First-principles data

CdBeTe₂ in Pmn2₁, No. 31 / r2SCAN + spin-orbit coupling / thermoelectric power of the undoped crystal parallel to the a axis at 900 K 478 μV/K / undoped b-axis Seebeck coefficient at 900 K -1033 μV/K / thermoelectric power of the undoped crystal parallel to the c axis at 900 K 200 μV/K
TlTbTe₂ in R3̄m, No. 166 / DFT-HSE06 / undoped Seebeck coefficient at 600 K 275 μV/K / undoped Seebeck coefficient at 900 K 166 μV/K